First-principles data

Crystal  Symmetry  Case  Method  Remark  Result
Mg3Pd4Sn  I4/mmm  -  DFT-r2SCAN  -  N(E_F) 0.36 per eV per atom
diamond cubic silicon  Fd-3m  complex formed by substitutional Zn and substitutional As  DFT-HSE06  -  spin magnetic moment in the 0 charge state 1 μB; spin magnetic moment in the -1 charge state 0 μB
AsPRuSi  Pnma  -  G0W0 with spin-orbit coupling  -  theoretical energy band gap 0.97 eV
FeMgO14P4V  P1  -  r²SCAN+U  -  elastic stiffness constant C45 6.8 GPa; elastic stiffness constant C46 11.2 GPa; elastic stiffness constant C56 11.9 GPa
Cs4O4Zr  P2_1/c  -  r²SCAN+rVV10  -  effective mass of holes at an angle of 3° to [10−1] 5.4 m_0; effective mass of holes at an angle of 3° to [101] 9.4 m_0; hole eff. mass (b direction) 20 m_0
Ag4ZnGa5  C2/m  -  DFT-r2SCAN  -  modulus of rigidity 25.3 GPa; E 68.1 GPa; Poisson's coefficient ν 0.34; density 7.95 g/cm^3; incompressibility K 71.0 GPa; universal elastic anisotropy (A_U) 1.1
M-type yttrium tantalate  -  -  DFT-HSE06  -  lowest zone-center optical phonon frequency (negative if imaginary) 116.8 cm^-1
RbSmO2  R-3m  interstitial O  DFT-HSE06  further charges may be stable; 4f levels left out  (+1/0) thermodynamic transition level above the valence band edge 0.58 eV; donor ionization energy (+1/0) 4.35 eV; (0/−2) thermodynamic transition level above the valence band edge 3.20 eV; (0/−2) thermodynamic transition level below the conduction band edge 1.73 eV
Ag2Be2F7K  R32  -  DFT-r2SCAN  -  principal component of the electric field gradient at the beryllium site 0.47 ×10²¹ V/m²; Be quadrupolar asymmetry parameter η_Q 0.00; abs(C_Q) for Be 0.601 MHz; maximum beryllium nuclear quadrupole resonance (NQR) frequency 0.300 MHz
InGa5P2Sb4  P3m1  +1.5% biaxial strain in the (0001) plane  DFT-r2SCAN  -  ΔE vs. the undeformed cell 4.546 meV per atom; average in-plane stress (tensile positive) 1.825 GPa
Ag4Ba5Zn  P4/mmm  -  DFT-r2SCAN  -  R(450 nm) 53 %; R(550 nm) 35 %; R(633 nm) 26 %; R(650 nm) 29 %
cation-ordered rock-salt lithium orthoniobate  -  interstitial Li  DD-RSH-CAM  further charges may be stable  zero-phonon transition energy for hole capture by the q = 0 defect 5.83 eV; Franck–Condon shift for hole capture at charge 0 1.24 eV; average phonon energy for hole capture in charge state 0 82 meV; lower-bound Huang-Rhys factor for capture of a hole by the defect with charge 0 15.2; classical energy barrier for hole capture by multiphonon emission at charge 0 4.24 eV; free-to-bound emission peak (radiative hole capture, initial q = 0) 4.59 eV
CuGaO4Zn2  Pmn2_1  -  DFT-PBEsol  -  ΔE_f -1.34 eV per atom
NpRh3H  Pm-3m  -  DFT-r2SCAN  -  wavelength at the reflectance minimum 480 nm; minimum reflectance of the dip 37 %
CaDyNaO6Zn3  P2_12_12_1  -  DFT-r2SCAN  -  bulk elastic modulus 115 GPa
AuPd4Y5  P4/mmm  -  DFT-r2SCAN  -  CIE 1976 lightness 74; a* 7; CIE 1976 b* coordinate 19; C* (CIELAB color) 20